Computed values

r2SCAN+rVV10 predicts that monoclinic Br$_2$ClIn in C2 has an energy above hull of 3 meV/atom, a cohesive energy of 2.89 eV/atom and a density of 4.37 g/cm³.
DFT-r2SCAN predicts that monoclinic Pd$_5$Te$_2$ in C2/c has a field gradient Vzz (Te) of 6.42 ×10²¹ V/m² and a field gradient's asymmetry (Te) of 0.42.
r2SCAN with spin–orbit coupling gives electrons in the conduction band of tetragonal F$_{13}$RbSb$_4$ in I4/m a highest power factor over relaxation time (300 K) of 9.7 ×10¹⁰ W/(m K² s), a highest power factor over relaxation time (600 K) of 16 ×10¹⁰ W/(m K² s) and a highest power factor over relaxation time (900 K) of 21 ×10¹⁰ W/(m K² s).
r2SCAN+U and HSE06 gives tetragonal CaF$_6$NiZn in P4$_2$nm (remark: signs depend on the cell's orientation) a piezoelectric strain coefficient (d15) of 0.6 pC/N, a piezoelectric strain coefficient (d31) of 0.0 pC/N and a piezoelectric strain coefficient (d33) of 0.0 pC/N.